Computed values

[AM05] tetragonal Sr2SeH2 in I4/mmm: formation energy = -1.08 eV per atom
[r2SCAN meta-GGA] hexagonal VHf6As2 in P-62m: interband ε2 (3 eV) = 13, interband ε2 (5 eV) = 10
[r2SCAN+U] trigonal MnMgTeO6 in P312, at T = 300 K: lattice thermal conductivity = 13 W/(m K), isotopically pure lattice thermal conductivity = 14 W/(m K), lattice thermal conductivity in 100 nm grains = 8.3 W/(m K), lattice thermal diffusivity = 5.0 mm²/s, isochoric heat capacity = 2.70 MJ/(m³ K), heat capacity weighted anharmonic linewidth percent of frequency = 0.99
[HSE06 hybrid DFT] cubic SmKCs2Cl6 in Fm-3m, p-type transport: Seebeck coefficient at 600 K (doping 1e+18 per cm³) = 801 μV/K, Seebeck coefficient at 600 K (doping 1e+19 per cm³) = 602 μV/K, Seebeck coefficient at 600 K (doping 1e+20 per cm³) = 404 μV/K, Seebeck coefficient at 600 K (doping 1e+21 per cm³) = 204 μV/K
[r2SCAN meta-GGA] monoclinic PdNi3TiZr2As4 in Pm: plasma frequency = 0.90 eV, rms Fermi velocity = 2.09 ×10⁵ m/s, resistivity times mean free path = 135 ×10⁻¹⁶ Ω m², lowest plasma frequency = 0.65 eV, highest plasma frequency = 1.12 eV, resistivity times mean free path along best axis = 89.4 ×10⁻¹⁶ Ω m²
[r2SCAN meta-GGA] monoclinic Ba2PdP2O8 in C2/m: gap slope with pressure = 19.5 meV/GPa, calculated gap slope with log volume = -1.27 eV, calculated least direct gap slope with log volume = -1.27 eV, hydrostatic bulk modulus = 65.0 GPa
[vdW-DF3-opt2] NbFeSb in F-43m: bulk modulus = 174 GPa
[r2SCAN meta-GGA] VNi6Pd in P4/mmm: mean interband ε2 from 800 to 2500 nm = 74
[r2SCAN+rVV10] monoclinic PuNaRbS3 in P21/m: mean Bader basin volume (Rb) = 28.0 Å³, mean Bader basin volume (Na) = 10.3 Å³, mean Bader basin volume (Pu) = 19.2 Å³, mean Bader basin volume (S) = 34.9 Å³
[r2SCAN+rVV10] amorphous In0.68Sn0.23Si0.09O1.66 (remark: a learned potential made the glass): Cahill-Pohl minimum thermal conductivity at 300 K = 0.93 W/(m K), Cahill-Pohl minimum thermal conductivity at high temperature = 1.0 W/(m K), longitudinal speed of sound = 5.10 km/s, transverse speed of sound = 2.60 km/s
[r2SCAN meta-GGA] hexagonal Al5InCaBa4 in P-6m2: formation energy = -0.35 eV per atom
[r2SCAN meta-GGA] rhombohedral BiYO3 in R-3: nearest neighbours (Bi–O) = 2.24 Å, nearest neighbours (Y–O) = 2.24 Å
[PET-OMat-S (machine-learned potential)] tetragonal Gd3S2F4 in I4/mmm, -3% uniaxial strain parallel to [001]: energy relative to the unstrained cell = 4.367 meV/atom, uniaxial stress, positive in tension = -2.782 GPa
[HSE06 hybrid DFT] orthorhombic GaPdAgO4 in Imma, (0 0 1) face, half a plane of Ag termination above 2 O, from the bulk band edges: surface ionization energy = 6.03 eV
[OFR2] tetragonal Pd5ScS in P4/mmm: density of states within about 0.4 eV of the Fermi level = 0.426 states/eV per atom
[r2SCAN meta-GGA] monoclinic Ru2NbP12 in C2/c: shear modulus = 107 GPa, Young's modulus = 258 GPa, Poisson ratio = 0.20, density = 4.73 g/cm³, hydrostatic bulk modulus = 143 GPa
[r2SCAN meta-GGA] V3Co in Pm-3n, (100) surface, ending in half a plane of V over V2Co: outer atoms move out from slab middle (V) = -0.15 Å
[vdW-DF3-opt2] tetragonal Al2Ga2La in I4/mmm: formation energy = -0.51 eV per atom
[r2SCAN meta-GGA] hexagonal Ti3C in P63/mmc: density = 4.52 g/cm³, energy above competing phases = 55 meV/atom, cohesive energy = 5.93 eV/atom, states at Fermi level = 0.60 per eV per atom
[PBEsol+DMFT] tetragonal Cu8Fe in I4/mmm, (0 0 1) face, 3.5 Å thick layer (remark: not the ground state): largest lasting moment of a d shell in the paramagnet = 2.821 μB, largest instantaneous moment of a d shell = 2.886 μB
[r2SCAN+rVV10] orthorhombic CdGdCsTe3 in Cmcm: bulk modulus = 22 GPa
[r2SCAN meta-GGA] cubic AgPtMg2 in Fm-3m: resistivity rise at 300 K = 0.35 % per K, resistivity at 77 K = 0.93 μΩ cm, resistivity of 8nm wire along best of three axes at 300 K = 16 μΩ cm, current weighted mean free path at 300 K = 22 nm, Drude lifetime at 300 K = 17 fs, electronic thermal conductivity by Wiedemann Franz at 300 K = 160 W/(m K)
[r2SCAN+rVV10] LaBi2Cu2O4Se2 in I4/mmm: permittivity at 633 nm (ε1) = 7.9, permittivity at 633 nm (ε2) = 2.1
[r2SCAN meta-GGA] rhombohedral KZn3C4O12 in R32: magnetic moment = 0.05 μB per atom
[r2SCAN meta-GGA] SrRuIrO6 in P312: electron effective mass = 3.40 electron masses
[r2SCAN meta-GGA] tetragonal Pa2Rb3H2O5 in I4/mmm: magnetic moment = 0.08 μB per atom
[r2SCAN meta-GGA] triclinic barium cadmium diphosphate in P-1, at T = 300 K: frequency below which heat is carried (50%) = 46 cm-1, frequency below which heat is carried (90%) = 328 cm-1
[r2SCAN+rVV10] orthorhombic GaZn3NaS5 in P212121: magnetic moment = 0.00 μB per atom
[r2SCAN+U] Li2VO3 in C2/c: volume = 8.6 Å³ per atom
[r2SCAN meta-GGA] tetragonal PbPd2Tm2 in P4/mbm: formation energy = -0.93 eV per atom
[GGA-PBEsol] Ca12Si3O16(OH)4 in P42/n: formation energy = -2.78 eV per atom
[r2SCAN meta-GGA] tetragonal FeW2 in I4/mcm: interband ε2 (0.5 eV) = 70, interband ε2 (0.75 eV) = 63, interband ε2 (1 eV) = 45, interband ε2 (1.25 eV) = 42, interband ε2 (1.5 eV) = 37, interband ε2 (2 eV) = 34